DFT results

Calculations on FeLi4N2 [Immm] with r2SCAN+rVV10 (remark: doubtful: this method may have relaxed the cell to another structure than the given one) yield a cell volume V of 171.7 Å³ and a number of atoms in the cell of 14. With r2SCAN+rVV10, we obtain for AlBe3AgTe5 [P1] a unit cell volume (Z = 1) of 252.7 Å³ and a volume per atom of 25.27 Å³. Calculations on TiBr2 [Cm] with HSE06+D3 yield a unit cell volume (6 atoms) of 136.1 Å³. Calculations on GdSiI [P-3m1] with r2SCAN+rVV10 yield a volume of the unit cell (Z = 2) of 166.6 Å³. Calculations on HgAc4LiGe2 [R-3m] with PET-MAD-S 1.6 (machine-learned potential) yield a cell volume (hexagonal axes, 24 atoms) of 728.5 Å³. Calculations on CdZn4Te5 [I-4m2] with PET-OMat-S (machine-learned potential) yield a volume of the conventional unit cell of 616.9 Å³ and a number of formula units Z of 2. With r²SCAN, we obtain for LaB12 [Fm-3m] a unit cell volume (52 atoms) of 570.4 Å³. With r2SCAN+U, we obtain for FeCu2AsO6 [P1] a volume of the unit cell (10 atoms) of 98.40 Å³. Calculations on Nb4AgAu5 [P4/mmm] with r²SCAN yield a cell volume of 173.9 Å³, a number of atoms in the cell of 10 and a volume per atom of 17.39 Å³. With DFT-LDA, we obtain for ScGe2GaSe5 [P3m1] a unit-cell volume of 191.9 Å³ and a number of atoms in the cell of 9. With r²SCAN, we obtain for sarrabusite (Pb5CuSe4O12Cl4) a unit-cell volume of 1884 Å³ and a number of atoms in the cell of 104. Calculations on PbSO4 [Pmn21] with r2SCAN+rVV10 yield a unit-cell volume (Z = 2) of 171.2 Å³ and a volume per atom of 14.27 Å³.